DFT results

r2SCAN predicts that NaBaCuO2 [P2/c] has a computed least direct gap of 2.63 eV. r2SCAN predicts that BeInGaSe4 [I-4] has a shear modulus of 27 GPa and a Young's modulus of 68 GPa. r²SCAN+rVV10 gives BiInSe3 [Cmc2_1] (remark: elastically unstable) a density of 6.64 g/cm³. r²SCAN+rVV10 predicts that tetraindium triselenide (In4Se3) [Pnnm] has a volume of 27.7 Å³/atom. PBEsol predicts that CoCu [Pm-3m] has a net moment of 0.73 μB/atom. r2SCAN predicts that Pd2As2O7 [C2/m] has an electron mass (along b) of 0.70 m_e, an electron mass (at 24° from [101]) of 1.1 m_e and an electron mass (at 14° from [10−1]) of 19 m_e. r2SCAN predicts that LaTaNbCu2 [I-4m2] has a density of 9.155 g/cm³, a mean distance to the nearest neighbour of 2.737 Å, a lattice constant a of 3.943 Å, a lattice constant c of 12.60 Å and a mean distance from the Cu site to its 5 nearest neighbours of 2.682 Å. HSE06 gives MgSiO3 [Pm-3m] a computed least direct gap of 5.84 eV. In experiments on MgSiO3 (enstatite, Pbca), the band gap is 8.8 eV (300 K, normal-incidence specular reflectance). r2SCAN predicts that DyZrP2 [R-3m] has an energy of formation of -1.71 eV/atom. SG4 gives CaAgTe2 [P4/mmm] a volume of 27.4 Å³/atom. r²SCAN shifted to the HSE06 gap predicts that Ca3Ce2HfN6 [C2/m] has a computed onset above band gap of 0.00 eV, an onset of direct absorption at 10 per μm of 2.51 eV, a direct absorption at 589 nm of 0.00 per μm and an efficiency of an ideal solar cell 0.5 μm thick by direct absorption of 17.6 %. WC predicts that PtV2Si2 [P4/mbm] has a density of states within about 0.2 eV of the Fermi level of 0.823 states/eV per atom. r2SCAN predicts that ZnMn3Cr8S16 [R3m] (at 600 K) has a frequency below which heat is carried in 100 nm grains (50%) of 72 cm-1 and a frequency below which heat is carried in 100 nm grains (90%) of 171 cm-1. r²SCAN+rVV10 gives amorphous Si51B31Al18 oxide (remark: a learned potential made the glass) an electronic dielectric constant of 2.18 and a static dielectric constant of 3.99. r²SCAN+U gives NiCoGeO4 [Imma] a Curie Weiss temperature of 27 K. a learned potential predicts that amorphous Al56Y25Sc10Si9 oxide has a density of 3.613 g/cm³, a number density of 80.158 atoms/nm³ and a mean coordination of the cations of 5.031.